First-principles data

| Formula | Space group | System | Method | Remark | Result | experimental value |
|---|---|---|---|---|---|---|
| Nb4VSn2 | R-3m, #166 | - | r²SCAN | - | density of electronic states at εF 0.55 per eV per atom | - |
| AgCuS | Fddd, #70 | - | r²SCAN | - | average atomic basin volume of silver from Bader analysis 19.5 Å^3; average atomic basin volume of copper from Bader analysis 15.8 Å^3; average atomic basin volume of sulfur from Bader analysis 21.1 Å^3 | - |
| Ca3LaNi2 | C2/m | - | r2SCAN+rVV10 | - | single-layer total magnetization 0.57 μB per formula unit; layer height h from lowest to highest nucleus 4.88 Å; layer-to-layer distance in the crystal 7.28 Å; shortest interlayer contact 3.91 Å | - |
| MgTe2O5 | Pbcn, #60 | oxygen monovacancy, 8d site (0.19, 0.21, 0.18) | DD-RSH-CAM | further charges may be stable | (2+/0) level relative to the valence band maximum 1.75 eV; (2+/0) level's depth below the conduction band minimum 2.50 eV | - |
| WSeTe on HfSe2 | - | - | HSE06 with r2SCAN's spin-orbit shift | unreliable, as it has next to no gap | theoretical energy gap of HfSe2 1.132 eV; theoretical energy gap of WSeTe 1.493 eV | - |
| Ti2TeSe6 | C2/m | - | r2SCAN+rVV10 | - | bulk modulus 33 GPa | - |
| V2FeIr3 | Cmmm, #65 | - | PBEsol | - | electronic DOS in a window of about ±0.2 eV centered on the Fermi energy 0.779 states/eV per atom; spin polarisation near the Fermi level -22.76 %; VRH shear modulus G 162.1 GPa; VRH-averaged elastic modulus E 408.6 GPa; maximum atom-resolved spin moment 1.181 μB; isotropic Poisson ratio (VRH) 0.260 | - |
| Zr5ZnBi3 | P63/mcm, #193 | - | r²SCAN | - | Drude plasma frequency 2.40 eV; Fermi velocity vF (rms) 3.34 ×10⁵ m/s; ρ0 × λ 30.5 ×10⁻¹⁶ Ω m²; smallest intraband plasma frequency 2.33 eV; ħω_p (max) 2.54 eV; figure of merit ρλ along the optimal transport axis 28.9 ×10⁻¹⁶ Ω m² | - |
| ordered Hg0.5Zn0.5S | Pmn21, #31 | nickel at the zinc position, under the most favorable growth conditions for the defect | r2SCAN with HSE06 band edges | further charges may be stable | defect formation energy at mid-gap 0.38 eV | - |
| La6NiAg | I4/mmm, #139 | - | r²SCAN | - | G 15.8 GPa; Young's modulus 41.4 GPa; Poisson's ratio (μ) 0.31; ρ_calc 6.56 g/cm³; bulk modulus 35.5 GPa; A^U 0.32 | - |
| Ti2CrCu | P4/mmm, #123 | - | r2SCAN+SOC | - | spin magnetization 0.18 T | - |
| Rh2In2Sn | P-3m1, #164 | - | PBEsol | - | lowest zone-centre optic mode frequency (negative when imaginary) 110.1 1/cm | - |
| FrRb2PtO2 | Pnnm | - | r2SCAN+rVV10 | - | ΔE to next VB (same spin) 0.00 eV | - |
| La2Ti2O7 | P21, #4 | - | HSE06 | - | theoretical minimum direct band gap 4.50 eV; theoretical Eg^SOC 4.48 eV | band gap 3.8 eV (monoclinic perovskite) |
| Ag4InF7 | P-1, #2 | - | HSE06 | - | ε_inf 3.06; optical index n 1.75; n_max − n_min 0.067; sub-gap reflectivity R 0.074; clamped-ion polarisability 16.8 Å³ per formula unit | - |
| Sr4NiTaO8 | Cmmm, #65 | - | r2SCAN+U | - | nearest-neighbour bond length d(Ni–O) 1.95 Å; nearest-neighbour bond length d(Ta–O) 1.95 Å; nearest-neighbour bond length d(Sr–O) 2.44 Å | - |
| Ag2RuF6 | C2/m | - | r²SCAN | - | electron effective mass at 14° from the normal to the ab plane 26 m_0; electron m* (∥ b) 29 m_0 | - |
| film of crystalline Nb3HfC4 on a-HfO2, with 7 interfacial O atoms per nm² | - | - | r²SCAN | a learned potential made the glass; this method failed its lab check | effective work function 3.962 eV | - |
| BaGeSi3O9 | P-6c2 | - | r²SCAN | without LO-TO splitting | maximum zone-center phonon frequency (no LO-TO splitting) 1150 1/cm | - |
| SrPt | Fm-3m | - | r²SCAN | - | bulk modulus 48 GPa | - |
| MoO3 | R3c, #161 | electron carriers | HSE06+SOC | - | Seebeck coefficient S at room temperature and doping concentration 1e+18 cm⁻³ -657 μV/K; Seebeck coefficient S at room temperature and doping concentration 1e+19 cm⁻³ -459 μV/K; Seebeck coefficient S at room temperature and doping concentration 1e+20 cm⁻³ -263 μV/K; Seebeck coefficient S at room temperature and doping concentration 1e+21 cm⁻³ -100 μV/K | - |
| ScPd contact on AlN(0001) | - | - | r2SCAN with HSE06 band edges | this method failed its lab check | φBn 2.71 eV; φBp 2.90 eV | - |
| MoSi2 | Fddd, #70 | - | r²SCAN | - | bulk modulus 218 GPa | MoSi2 (tetragonal, I4/mmm): bulk modulus 191.8 GPa (about 95% dense, 5.991 g/cc) |
| amorphous Fe69Ni16B15 | - | - | r²SCAN | a learned potential made the glass | harmonic phonon specific heat at 500 K 0.477 J g⁻¹ K⁻¹; harmonic phonon specific heat at 600 K 0.484 J g⁻¹ K⁻¹ | - |
| half-Heusler HfIrSb | - | hole carriers | r2SCAN+SOC | - | Seebeck coefficient S at T = 900 K and doping concentration 1e+18 cm⁻³ 660 μV/K; Seebeck coefficient S at T = 900 K and doping concentration 1e+19 cm⁻³ 465 μV/K; Seebeck coefficient S at T = 900 K and doping concentration 1e+20 cm⁻³ 275 μV/K; Seebeck coefficient S at T = 900 K and doping concentration 1e+21 cm⁻³ 130 μV/K | - |
| RuNb3S6 | P6322 | - | r²SCAN | - | TCW 9.4 K | - |
| Zr4CuGa | P4/mcc | - | r²SCAN | - | density of electronic states at εF 0.98 per eV per atom | - |
| V3Mo2Pd | P4/mmm, #123 | - | PBEsol | without LO-TO splitting | maximum zone-center phonon frequency (no LO-TO splitting) 299 1/cm | - |
| Cs3La2DySe6 | C2/m, #12 | - | r2SCAN+rVV10 | - | occupation n_5p per Cs atom 6.0; band center ε_5p − E_VBM of occupied Cs states -7.98 eV; occupation n_5d per La atom 1.7; occupation n_4f per La atom 0.2; band center ε_4f − E_VBM of occupied La states -0.64 eV; occupation n_5d per Dy atom 1.8 | - |
| 8H-ZnS | - | (11-20) biaxial strain, ε = +0.8% | DD-RSH-CAM | - | theoretical bandgap energy 3.97 eV | unstrained ZnS (8H, P63mc): band gap 3.83 eV |
| HfRhIrGa | I-4m2, #119 | - | r²SCAN | - | density of electronic states at εF 0.21 per eV per atom | - |
| TiGeSi | C2/c | - | r²SCAN | - | magnitude of the Ge quadrupole coupling constant 47.0 MHz; highest ν_NQR(Ge) 7.69 MHz; silicon electric field gradient (Vzz) -3.52 ×10²¹ V/m²; EFG asymmetry (Si) 0.08 | - |